Computed values

Crystal & Space group & Method & Remark & Result \\
\hline
C12Cl8N4S2 & C2/m & r²SCAN+D4 & - & unit cell volume 873.1 Å³; number of atoms in the cell 52 \\
Li2PtBr6 & P-31m & HSE06+D3 & - & unit cell volume 238.1 Å³; number of formula units Z 1 \\
monoclinic ZnMoO4 & - & r²SCAN+D4 & - & unit cell volume 129.6 Å³; number of atoms in the cell 12 \\
Cr2O3 & R-3c & r²SCAN+U & - & unit cell volume (hexagonal axes, Z = 6) 291.3 Å³ \\
MgO & - & WC & - & unit cell volume 75.09 Å³; number of formula units Z 4 \\
monoclinic CdSiO3 & - & r2SCAN & - & unit cell volume 763.2 Å³; number of atoms in the cell 60 \\
Tl4BiSb3 & I4/mmm & r²SCAN+D3(BJ) & doubtful: it relaxed to a cell whose proportions differ from the given one's by over 8% & unit cell volume (16 atoms) 479.6 Å³ \\
Zn3InAlN4 & I-4m2 & r2SCAN & - & unit cell volume (Z = 2) 250.9 Å³ \\
Fe2Co5Ni & I4/mmm & BEEF-vdW & - & unit cell volume (16 atoms) 179.8 Å³ \\
Sr2Sc2O5 & C2/m & r2SCAN & - & unit cell volume 265.5 Å³; number of atoms in the cell 18 \\
MgCrVO4 & Imma & r²SCAN+U & - & unit cell volume (28 atoms) 295.1 Å³ \\
4H-SiC & P63mc & PET-OMAD-S (machine-learned potential) & - & unit cell volume (Z = 4) 82.81 Å³ \\
CSe2 & Pbcn & PET-OMat-S+D3(BJ) (machine-learned potential) & - & unit cell volume (12 atoms) 350.8 Å³ \\
YbCu2Al2 & I4/mmm & r2SCAN & - & unit cell volume 170.7 Å³; number of atoms in the cell 10 \\
Na2CoGeO4 & Pmn21 & SevenNet-l3i5 (machine-learned potential) & - & unit cell volume (16 atoms) 221.0 Å³; volume per atom 13.82 Å³ \\
HgIn4P4Se & R3m & PET-OMat-S (machine-learned potential) & - & unit cell volume (hexagonal axes) 815.5 Å³; number of formula units Z 3 \\